Calculated properties

crystal, symmetry, system, theory, remark, result
ordered Hf0.5Ti0.5Zn, "P4/mmm, No. 123", -, PBEsol+SOC, -, "near-Fermi-level density of states (DOS, window half-width ≈ 0.4 eV) 0.864 states/eV per atom"
trifluorosulfonium tetrafluoroborate, "P6_3mc, No. 186", -, the Bethe-Salpeter equation for an X-ray absorption spectrum (on r2SCAN's bands), -, Bethe–Salpeter S 1s photoabsorption cross section at the lowest-energy peak 1.49 Mb
potassium triniobate, "Cmcm, No. 63", "H in an interstitial position, under the most favorable growth conditions for the defect", r2SCAN with HSE06 band edges, further charges may be stable, defect formation energy E^f for a mid-gap Fermi level -0.64 eV
MnAgTlBr5, "C2/c, No. 15", -, r2SCAN+U+rVV10, -, worst-axis ρ_0λ 122 ×10⁻¹⁶ Ω m²; spin polarization of the current 100 %